First-principles data

Compound & Symmetry & Case & Method & Remark & net spin moment [μ_B/atom] \\
\hline
NiSe$_6$I$_2$ & P$\bar{1}$, triclinic & - & r2SCAN+rVV10 & - & 0.00 \\
SnAg$_2$ & Cmcm, orthorhombic & - & r2SCAN meta-GGA & - & 0.00 \\
CuPbK$_2$Cl$_6$ & P2$_1$/c, monoclinic & - & r2SCAN+rVV10 & - & 0.00 \\
Zn$_{12}$Lu & I4/mmm, tetragonal & - & r2SCAN meta-GGA & - & 0.00 \\
GaCs$_3$Te$_3$ & P6$_3$/m, hexagonal & - & r2SCAN meta-GGA & - & 0.00 \\
AlAu$_4$ & P2$_1$3, cubic & - & r2SCAN meta-GGA & - & 0.00 \\
CrCsTe$_2$ & P6$_3$/mmc, hexagonal & - & r2SCAN meta-GGA & - & 0.00 \\
monoclinic sodium nickel oxide & - & - & r2SCAN meta-GGA & the magnetic order is undecided & 0.25 \\
ordered K$_{0.5}$Na$_{0.5}$AgCl$_2$ & Pmmm, orthorhombic & - & r2SCAN meta-GGA & - & 0.00 \\
PdZr$_2$N & Cmcm, orthorhombic & - & DFT (PBEsol) & - & 0.00 \\
RhAgO$_2$ & P6$_3$/mmc, hexagonal & - & r2SCAN+rVV10 & - & 0.00 \\
Mn$_3$GeB & Pm$\bar{3}$m, cubic & - & r2SCAN meta-GGA & - & 2.12 \\
Ga$_2$Au$_3$Mg & P$\bar{3}$m1, trigonal & - & DFT (PBE) & - & 0.00 \\
Hf(HPO3)2 & P-3m1 & - & r2SCAN meta-GGA & - & 0.00 \\
NbTaCuS$_4$ & P3m1, trigonal & - & r2SCAN+rVV10 & - & 0.00 \\
GaCo$_5$Fe$_4$ & P6$_3$/mmc, hexagonal & - & r2SCAN meta-GGA & - & 2.00 \\
NaGaS2 & I-42d & - & r2SCAN+rVV10 & - & 0.00 \\
PtCo(11$\bar{2}$0) surface & R$\bar{3}$m, rhombohedral & 8.0 Å thin film & r2SCAN meta-GGA & - & 1.21 \\
FeGdH$_6$ & R$\bar{3}$m, rhombohedral & - & r2SCAN meta-GGA & - & 0.75 \\
Y2Ti3O9 & Cc & - & r2SCAN meta-GGA & - & 0.00 \\
MnNiYLaO$_6$ & R3, rhombohedral & - & r2SCAN meta-GGA & - & 0.50 \\
MgPoO$_3$ & P6$_3$, hexagonal & - & r2SCAN meta-GGA & - & 0.00 \\
IrThSi$_3$ & I4mm, tetragonal & - & r2SCAN meta-GGA & - & 0.00 \\
Au$_2$Tm & I4/mmm, tetragonal & - & DFT (PBE) & 4f moments left out & 0.00 \\